{"compound": "HgMoO4", "space_group": "Pmn21", "method": "r²SCAN+D4", "formation energy from the elements [eV per atom]": -1.53}
{"compound": "cubic GaP", "method": "RPBE", "conduction-band effective mass [m_0]": 0.09, "experiment": "electron mass = 0.25 m_e (n-type, cyclotron mass, B along [100], pulsed-field cyclotron resonance)"}